Computed values

Crystal  Space group  Method  Remark  Result
rhombohedral Co1 Ir3 Ru3  No. 160  PBEsol  -  cell volume V (hexagonal axes, 21 atoms) 279.5 Å³
tetragonal As1 Ga4 P2 Sb1  No. 82  HSE06  -  conventional cell volume 366.6 Å³; number of formula units Z 2
orthorhombic Al1 Ga1 Se3  No. 74  PET-OMat-S (machine-learned potential)  -  volume of the conventional unit cell (Z = 4) 445.5 Å³
trigonal Br2 Ge2 I2 Pt1 Te2  No. 164  rev-vdW-DF2  -  unit-cell volume (Z = 1) 274.4 Å³
tetragonal Hf1 N2 Zr1  No. 123  PBE  -  unit cell volume 47.66 Å³; number of formula units Z 1; volume per atom 11.91 Å³
orthorhombic Hf1 O4 Pb1  No. 18  r2SCAN  -  conventional cell volume 154.4 Å³; number of atoms in the cell 12
tetragonal Ge2 La1 Rh2  No. 139  PET-OMat-S (machine-learned potential)  -  cell volume V 189.9 Å³; number of atoms in the cell 10
hexagonal Mo1 N2 Sc1  No. 194  r2SCAN  -  conventional cell volume (Z = 2) 83.52 Å³
monoclinic Li2 O6 Te1 Zn2  No. 12  r2SCAN  -  unit cell volume 231.9 Å³; number of atoms in the cell 22
monoclinic B2 Co1 Fe1  No. 11  r2SCAN  -  unit cell volume (Z = 2) 62.56 Å³
tetragonal Co1 Ru1 Sn4  No. 97  r2SCAN  -  volume of the conventional unit cell 229.4 Å³; number of atoms in the cell 12; volume per atom 19.12 Å³
Ta2PdSb3  P-4m2  r2SCAN+SOC  -  unit-cell volume 122.0 Å³; number of formula units Z 1
tetragonal Ru3 Ta5  No. 123  MACE-MPA-0 (machine-learned potential)  -  unit cell volume (8 atoms) 131.4 Å³; volume per atom 16.42 Å³
tetragonal As1 Ta2  No. 129  r2SCAN  -  cell volume V 106.6 Å³; number of formula units Z 2; volume per atom 17.77 Å³
monoclinic Al3 As1 Te2  No. 12  BEEF-vdW  -  cell volume V (12 atoms) 277.2 Å³
rhombohedral Ge1 Si1  No. 166  Tersoff (force field)  -  conventional cell volume (hexagonal axes, 24 atoms) 510.6 Å³
monoclinic Cl4 Ge1 Mn1  No. 12  LDA  -  volume of the conventional unit cell 264.2 Å³; number of atoms in the cell 12
monoclinic Cu2 F7 Ti1  No. 4  r2SCAN+U  -  cell volume V 252.2 Å³; number of atoms in the cell 20; volume per atom 12.61 Å³
hexagonal Au1 Ga1 Sc1  No. 187  OFR2  -  volume of the conventional unit cell 53.65 Å³; number of formula units Z 1; volume per atom 17.88 Å³
orthorhombic Al1 Ca1 Zn1  No. 44  PBEsol  -  cell volume (12 atoms) 252.1 Å³; volume per atom 21.01 Å³
rhombohedral Cu1 Ir2 Rh2  No. 166  r2SCAN  -  conventional cell volume (hexagonal axes) 203.6 Å³; number of atoms in the cell 15
orthorhombic In2 Pt3 Sn1  No. 63  r2SCAN  -  conventional cell volume 486.7 Å³; number of formula units Z 4
cubic Co1 Sb3  No. 204  optB86b-vdW  -  unit cell volume (Z = 8) 744.6 Å³
cubic Ag1 At1  No. 216  PET-MAD-S 1.6 (machine-learned potential)  -  volume of the conventional unit cell 304.5 Å³; number of atoms in the cell 8
cubic Fe7 In1 N2  No. 225  HSE06  doubtful  unit cell volume 471.2 Å³; number of atoms in the cell 40; volume per atom 11.78 Å³
orthorhombic Eu1 Se2 Zn1  No. 62  PBE+U  -  conventional cell volume 421.4 Å³; number of formula units Z 4
tetragonal Al1 In1 Mn2  No. 123  SCAN+rVV10  doubtful  volume of the conventional unit cell 62.91 Å³; number of atoms in the cell 4; volume per atom 15.73 Å³
monoclinic Cd2 O7 V2  No. 12  PBEsol  -  conventional cell volume 309.0 Å³; number of formula units Z 2
tetragonal Al7 P8 Sc1  No. 115  r2SCANh  -  cell volume V 338.1 Å³; number of atoms in the cell 16
orthorhombic Cd1 Cu2 O4 Si1  No. 21  HSE06  -  unit cell volume 241.1 Å³; number of atoms in the cell 16
tetragonal Ag1 In1 Te4 Zn2  No. 121  r2SCAN  -  cell volume (Z = 2) 499.4 Å³
tetragonal Cu1 In1 Sn1  No. 129  PET-OMat-S (machine-learned potential)  -  unit cell volume (6 atoms) 133.1 Å³